Computed values

* rhombohedral Ba2Pt3Zn14 intermetallic (#166): r²SCAN D_calc 8.85 g/cm³, formation energy with respect to competing phases 54 meV per atom, E_coh 2.56 eV per atom, total density of states (TDOS) at EF 0.34 per eV per atom
* monoclinic zinc cobalt manganese oxide ZnCoMnO3 (#9): r²SCAN D_calc 5.19 g/cm³, formation energy with respect to competing phases 102 meV per atom, E_coh 4.53 eV per atom, total density of states (TDOS) at EF 0.01 per eV per atom
* hexagonal titanium manganese germanide TiMn6Ge6 (#189): r²SCAN D_calc 6.09 g/cm³, formation energy with respect to competing phases 167 meV per atom, E_coh 3.73 eV per atom, total density of states (TDOS) at EF 0.47 per eV per atom
* avogadrite (KBF4) (Pnma): r2SCAN+rVV10 D_calc 2.70 g/cm³, formation energy with respect to competing phases -287 meV per atom, E_coh 5.08 eV per atom [experiment: density = 2.505 g/cm³ (orthorhombic, 298 K)]